Within r2SCAN with HSE06 band edges, antimony substituting for germanium in ilmenite-type MgGeO<sub>3</sub> (R-3) (in the growth that favours it most) is found to have a formation energy with Fermi level in mid gap of 0.18 eV.
Magnesium substituting for lanthanum in α-La<sub>2</sub>S<sub>3</sub> (site 4c at 0.26 0.25 0.96, in the growth that favours it most) was studied in r2SCAN+rVV10 with HSE06 band edges, where its formation energy with Fermi level in mid gap equals 1.53 eV.
Scandium substituting for magnesium in α-Mg<sub>3</sub>As<sub>2</sub> (in the growth that favours it most) was studied in r2SCAN with HSE06 band edges (remark: further charges may be stable), where its formation energy with Fermi level in mid gap equals 0.27 eV.
A zinc-on-sulfur antisite defect in ZnS (P3m1) (site 1b at 1/3 2/3 0.84, in the growth that favours it most) was studied in r2SCAN with HSE06 band edges, where its formation energy with Fermi level in mid gap equals 2.83 eV.
Within r2SCAN with HSE06 band edges, terbium substituting for magnesium in Mg<sub>4</sub>P<sub>6</sub>N<sub>12</sub>S (I-43m) (in the growth that favours it most) is found to have a formation energy with Fermi level in mid gap of 1.11 eV.
A titanium vacancy in lithium niobate-type TiMgO<sub>3</sub> (in the growth that favours it most) was studied in r2SCAN with HSE06 band edges (remark: further charges may be stable), where its formation energy with Fermi level in mid gap equals 4.34 eV.
Chlorine substituting for oxygen in LuSeO<sub>3</sub>F (P2<sub>1</sub>/m) (site 2e at 0.08 0.25 0.47, in the growth that favours it most) was studied in r2SCAN with HSE06 band edges, where its formation energy with Fermi level in mid gap equals 2.03 eV.
A cadmium-on-silver antisite defect in CdCuAgSiS<sub>4</sub> (I-4) (in the growth that favours it most) was studied in r2SCAN with HSE06 band edges, where its formation energy with Fermi level in mid gap equals 0.47 eV.
Within r2SCAN with HSE06 band edges, interstitial gallium in monoclinic Ga<sub>2</sub>CaO<sub>4</sub> (in the growth that favours it most) (remark: further charges may be stable) is found to have a formation energy with Fermi level in mid gap of 0.06 eV.
Interstitial zinc in BeZn<sub>3</sub>Se<sub>4</sub> (I-42m) (in the growth that favours it most) was studied in r2SCAN with HSE06 band edges, where its formation energy with Fermi level in mid gap equals 2.43 eV.
Within r2SCAN+rVV10 with HSE06 band edges, calcium substituting for yttrium in Y<sub>2</sub>Te<sub>3</sub> (R-3m) (in the growth that favours it most) is found to have a formation energy with Fermi level in mid gap of 0.86 eV.
Within r2SCAN+rVV10 with HSE06 band edges, a thorium vacancy in ThCuTlSe<sub>3</sub> (Cmcm) (in the growth that favours it most) (remark: further charges may be stable) is found to have a formation energy with Fermi level in mid gap of 0.87 eV.
Within r2SCAN with HSE06 band edges, potassium substituting for barium in BaAlBO<sub>3</sub>F<sub>2</sub> (P-62c) (in the growth that favours it most) (remark: further charges may be stable) is found to have a formation energy with Fermi level in mid gap of -0.47 eV.
Within r2SCAN+rVV10 with HSE06 band edges, a selenium vacancy in In<sub>2</sub>Li<sub>2</sub>SiSe<sub>6</sub> (Cc) (site 4a at 0.2 0.26 0.06, in the growth that favours it most) (remark: further charges may be stable) is found to have a formation energy with Fermi level in mid gap of 1.19 eV.
A tellurium vacancy in ZnCdTe<sub>2</sub> (I-42d) (in the growth that favours it most) was studied in r2SCAN+rVV10 with HSE06 band edges, where its formation energy with Fermi level in mid gap equals 1.79 eV.
Interstitial zirconium in Zr<sub>3</sub>Lu<sub>4</sub>O<sub>12</sub> (P1) (in the growth that favours it most) was studied in r2SCAN with HSE06 band edges, where its formation energy with Fermi level in mid gap equals 0.31 eV.